DFT results

* rhombohedral ThVN3 (R3c): r2SCAN meta-GGA cell volume V (hexagonal axes, 30 atoms) 357.0 Å³, volume per atom 11.90 Å³
* tetragonal Au3InSb2 (I4/mmm): MACE-MPA-0 (machine-learned potential) cell volume V 288.1 Å³, number of formula units Z 2
* orthorhombic ZrNiGe2 (Pmn21): DFT (PBE) cell volume V 132.5 Å³, number of atoms in the cell 8, volume per atom 16.56 Å³
* tetragonal RaCu2BiSb (P4/nmm): r2SCAN+rVV10 cell volume V (Z = 2) 250.8 Å³
* orthorhombic BaSrGa6AlIn (Imm2): r2SCAN meta-GGA cell volume V 916.3 Å³, number of atoms in the cell 40, volume per atom 22.91 Å³
* monoclinic Y6Bi5Se (C2/m): r2SCAN+rVV10 cell volume V (24 atoms) 717.8 Å³, volume per atom 29.91 Å³
* PrCr2Si2C (P4/mmm): r2SCAN meta-GGA cell volume V (Z = 1) 88.20 Å³
* cubic Nb4P3 (I-43d): r2SCAN meta-GGA cell volume V (28 atoms) 439.0 Å³
* LaLuAl2O6 (P4/mmm): HSE06 hybrid DFT cell volume V 102.8 Å³, number of atoms in the cell 10, volume per atom 10.28 Å³
* ZnAlON (P3m1): r2SCAN meta-GGA cell volume V 43.84 Å³, number of formula units Z 1, volume per atom 10.96 Å³
* Tl3PO4 (Imm2): r2SCAN meta-GGA cell volume V 293.9 Å³, number of formula units Z 2
* tetragonal ordered Mg0.25Zn0.75S (I-42m): r2SCAN meta-GGA cell volume V (16 atoms) 325.1 Å³, volume per atom 20.32 Å³
* tetragonal BaAgSeF (P4/nmm): PET-MAD-S 1.6 (machine-learned potential) cell volume V (Z = 2) 180.6 Å³
* monoclinic NaHSe (P21/m): r2SCAN meta-GGA cell volume V 116.0 Å³, number of atoms in the cell 6
* MgZn5S2Te4 (Cm): r2SCAN+rVV10 cell volume V (24 atoms) 613.9 Å³
* monoclinic TaSi4GeC4 (Cm): HSE06 hybrid DFT cell volume V (20 atoms) 251.0 Å³
* orthorhombic Nd2Co2Al (Immm): DFT (PBEsol) cell volume V 190.5 Å³, number of formula units Z 2
* CsPdRu2O8 (C2/m): r2SCAN meta-GGA cell volume V (Z = 2) 405.1 Å³
* HfW3C4 (P-43m): DFT (PBE) cell volume V 108.9 Å³, number of formula units Z 1
* tetragonal Pd5TlSb (P4/mmm): BEEF-vdW cell volume V (7 atoms) 130.2 Å³
* tetragonal AgIn2Sn (P4mm): r2SCAN meta-GGA cell volume V (4 atoms) 95.26 Å³
* cubic V3Ni (Pm-3n): HSE06 hybrid DFT cell volume V (8 atoms) 98.17 Å³, volume per atom 12.27 Å³
* trigonal ordered Ge0.25Si0.75O2 (P3): SevenNet-0+D3(BJ) (machine-learned potential) cell volume V (12 atoms) 193.3 Å³
* ScSbSeTe2 (Cm): DFT (PBEsol) cell volume V 567.0 Å³, number of atoms in the cell 20
* MnWCl7 (P1): r2SCAN+rVV10 cell volume V (18 atoms) 443.7 Å³, volume per atom 24.65 Å³
* KCr3Te3 (P63/m): r2SCAN meta-GGA cell volume V 384.7 Å³, number of atoms in the cell 14
* tetragonal TiHfAu (P4/nmm): DFT (PBEsol) cell volume V 109.1 Å³, number of atoms in the cell 6
* monoclinic Cd6S2Se3Te (Pm): r2SCAN meta-GGA cell volume V (Z = 1) 344.0 Å³, volume per atom 28.67 Å³
* tetragonal V2Ta5 (I4/mmm): DFT (PBEsol) cell volume V 229.7 Å³, number of atoms in the cell 14
* monoclinic K2TeBr4I2 (C2/m): DFT (PBEsol) cell volume V (Z = 2) 650.5 Å³
* ErBiW2O9 (Pnma): r2SCAN+D4 cell volume V (Z = 4) 702.0 Å³
* orthorhombic Hf4InGaN2 (Pmmn): r2SCAN meta-GGA cell volume V (16 atoms) 257.3 Å³